[r²SCAN+rVV10] La0.71Ti0.15Y0.14O1.58 glass (remark: a learned potential made the glass): dielectric constant (electronic part) = 4.28, static permittivity ε_s = 24.9
[r²SCAN+rVV10] amorphous La76Ba18Hf6 oxide (remark: a learned potential made the glass): dielectric constant (electronic part) = 4.15, static permittivity ε_s = 24.8
[r²SCAN+rVV10] zirconium hafnium silicon oxynitride glass (Zr0.53Hf0.32Si0.15O1.042N0.639) (remark: a learned potential made the glass): dielectric constant (electronic part) = 5.52, static permittivity ε_s = 23.1
[r²SCAN+rVV10] S0.5Ge0.36Se0.14 glass (remark: a learned potential made the glass): dielectric constant (electronic part) = 5.35, static permittivity ε_s = 8.04
[r²SCAN+rVV10] La0.73Hf0.27O1.64 glass (remark: a learned potential made the glass): dielectric constant (electronic part) = 4.23, static permittivity ε_s = 24.0
[r²SCAN+rVV10] amorphous Si65Sr35 oxide (remark: a learned potential made the glass): dielectric constant (electronic part) = 2.55, static permittivity ε_s = 7.66
[r²SCAN+rVV10] Ge0.44S0.23Te0.22Se0.11 glass (remark: a learned potential made the glass): dielectric constant (electronic part) = 11.4, static permittivity ε_s = 19.6
[r²SCAN+rVV10] amorphous Ba30Si30Zr22La18 oxide (remark: a learned potential made the glass): dielectric constant (electronic part) = 3.35, static permittivity ε_s = 15.3
[r²SCAN+rVV10] silicon aluminum lanthanum oxynitride glass (Si0.52Al0.34La0.14O1.509N0.168) (remark: a learned potential made the glass): dielectric constant (electronic part) = 2.79, static permittivity ε_s = 8.44
[r²SCAN+rVV10] amorphous Si–P–Ca–Y–O (22.2 at.% Si, 5.1 at.% P, 3.4 at.% Ca, 3.4 at.% Y and 65.8 at.% O) (remark: a learned potential made the glass): dielectric constant (electronic part) = 2.40, static permittivity ε_s = 5.72
[r²SCAN+rVV10] amorphous Si70Y24Al6 oxynitride with 50% N (remark: a learned potential made the glass): dielectric constant (electronic part) = 3.61, static permittivity ε_s = 10.2